Simulation summary

Q: What does r²SCAN give for YV2Ir2 [I4/mmm]?
A: The ρ × λ (worst axis) is 31.3 ×10⁻¹⁶ Ω m².

Q: What does r²SCAN give for Y<sub>2</sub>Pd<sub>3</sub> intermetallic [Immm, #71]?
A: The ρ × λ (worst axis) is 17.1 ×10⁻¹⁶ Ω m².

Task: estimate the r²SCAN result for MnRh<sub>3</sub> intermetallic [Pmmn, #59].
Answer: ρ × λ (worst axis) 26.3 ×10⁻¹⁶ Ω m²

Task: estimate the r²SCAN result for the holmium nickel phosphide Ho<sub>2</sub>Ni<sub>12</sub>P<sub>7</sub> [P-6, #174].
Answer: ρ × λ (worst axis) 60.0 ×10⁻¹⁶ Ω m²

Task: estimate the r2SCAN+rVV10 result for Ni5GeSe2 [I4/mmm].
Answer: ρ × λ (worst axis) 231 ×10⁻¹⁶ Ω m²

Task: estimate the r²SCAN result for AgGe<sub>2</sub>As<sub>3</sub> [Cc, #9].
Answer: ρ × λ (worst axis) 329 ×10⁻¹⁶ Ω m²

Q: What does r²SCAN give for SrRhPtAl<sub>5</sub> intermetallic [Imm2, #44]?
A: The ρ × λ (worst axis) is 20.1 ×10⁻¹⁶ Ω m².

Task: estimate the r²SCAN result for the barium palladium zinc germanide Ba<sub>2</sub>PdZn<sub>4</sub>Ge<sub>3</sub> [P-4m2, #115].
Answer: ρ × λ (worst axis) 88.4 ×10⁻¹⁶ Ω m²

Q: What does r²SCAN give for Fe<sub>2</sub>Al intermetallic [I4/mmm, #139]?
A: The ρ × λ (worst axis) is 10.8 ×10⁻¹⁶ Ω m² and the current spin polarisation P is 70 %.

Q: What does r²SCAN give for ScHf<sub>3</sub>Al<sub>8</sub> intermetallic [P3m1, #156]?
A: The ρ × λ (worst axis) is 29.3 ×10⁻¹⁶ Ω m².

Q: What does r²SCAN give for Ti<sub>2</sub>CrIr intermetallic [P4/mmm, #123]?
A: The ρ × λ (worst axis) is 19.0 ×10⁻¹⁶ Ω m² and the current spin polarisation P is -38 %.

Q: What does r²SCAN give for the tantalum nickel phosphide TaNiP<sub>8</sub> [P-31c, #163]?
A: The ρ × λ (worst axis) is 25.0 ×10⁻¹⁶ Ω m².

Task: estimate the r²SCAN result for Mg<sub>3</sub>Ga<sub>4</sub>Al<sub>4</sub> intermetallic [Immm, #71].
Answer: ρ × λ (worst axis) 17.4 ×10⁻¹⁶ Ω m²

Q: What does r²SCAN give for the manganese iron germanide MnFe<sub>2</sub>Ge<sub>3</sub> [Cmmm, #65]?
A: The ρ × λ (worst axis) is 23.0 ×10⁻¹⁶ Ω m².

Q: What does r²SCAN give for ScNiRhPd intermetallic [Pmmm, #47]?
A: The ρ × λ (worst axis) is 10.8 ×10⁻¹⁶ Ω m² and the current spin polarisation P is -6 %.

Task: estimate the r²SCAN result for Sc<sub>3</sub>RuPt<sub>2</sub> intermetallic [P4/mmm, #123].
Answer: ρ × λ (worst axis) 24.4 ×10⁻¹⁶ Ω m²

Task: estimate the r2SCAN+rVV10 result for the platinum bismuth iodide Pt<sub>5</sub>Bi<sub>8</sub>I<sub>3</sub> [C2/m, #12].
Answer: ρ × λ (worst axis) 143 ×10⁻¹⁶ Ω m²

Task: estimate the r²SCAN result for YMnFe [Imma].
Answer: ρ × λ (worst axis) 31.2 ×10⁻¹⁶ Ω m²

Q: What does r²SCAN give for the barium palladium tin germanide BaPdSnGe<sub>2</sub> [I4mm, #107]?
A: The ρ × λ (worst axis) is 22.5 ×10⁻¹⁶ Ω m².

Task: estimate the r²SCAN result for CaRh<sub>6</sub>SiSb<sub>3</sub> [P-6m2, #187].
Answer: ρ × λ (worst axis) 28.1 ×10⁻¹⁶ Ω m²

Q: What does r²SCAN give for Ni<sub>8</sub>As<sub>2</sub>P [Immm, #71]?
A: The ρ × λ (worst axis) is 22.9 ×10⁻¹⁶ Ω m².

Task: estimate the r²SCAN result for the strontium palladium indium germanide Sr<sub>2</sub>Pd<sub>4</sub>In<sub>3</sub>Ge [P-4m2, #115].
Answer: ρ × λ (worst axis) 30.1 ×10⁻¹⁶ Ω m²

Task: estimate the r²SCAN result for Sr<sub>2</sub>Rh<sub>3</sub>PdGa<sub>4</sub> intermetallic [P-4m2, #115].
Answer: ρ × λ (worst axis) 28.6 ×10⁻¹⁶ Ω m²

Q: What does r²SCAN give for PdAg intermetallic [C2/m, #12]?
A: The ρ × λ (worst axis) is 16.8 ×10⁻¹⁶ Ω m².

Task: estimate the r2SCAN+rVV10 result for Sb<sub>3</sub>Te<sub>2</sub>S<sub>8</sub> [C2/m, #12].
Answer: ρ × λ (worst axis) 834 ×10⁻¹⁶ Ω m²

Task: estimate the r²SCAN result for TaNb<sub>3</sub>Ru<sub>6</sub> intermetallic [P2<sub>1</sub>/m, #11].
Answer: ρ × λ (worst axis) 24.2 ×10⁻¹⁶ Ω m²

Task: estimate the r²SCAN result for BaSrCu<sub>10</sub> intermetallic [Pmmm, #47].
Answer: ρ × λ (worst axis) 21.5 ×10⁻¹⁶ Ω m²

Q: What does r²SCAN give for Mg<sub>5</sub>Pd<sub>2</sub>AuIn<sub>2</sub> intermetallic [P4/mbm, #127]?
A: The ρ × λ (worst axis) is 14.0 ×10⁻¹⁶ Ω m².

Task: estimate the r²SCAN result for Zr<sub>4</sub>Ag<sub>3</sub>Au intermetallic [P4mm, #99].
Answer: ρ × λ (worst axis) 16.7 ×10⁻¹⁶ Ω m²

Q: What does r²SCAN give for CaYSn<sub>2</sub> intermetallic [Pmc2<sub>1</sub>, #26]?
A: The ρ × λ (worst axis) is 45.4 ×10⁻¹⁶ Ω m².

Task: estimate the r2SCAN+rVV10 result for the zirconium vanadium telluride Zr<sub>2</sub>VTe<sub>4</sub> [C2/m, #12].
Answer: ρ × λ (worst axis) 82.1 ×10⁻¹⁶ Ω m²

Task: estimate the r²SCAN result for the vanadium chromium arsenide V<sub>3</sub>Cr<sub>3</sub>As<sub>2</sub> [R32, #155].
Answer: ρ × λ (worst axis) 11.3 ×10⁻¹⁶ Ω m² and current spin polarisation P -2 %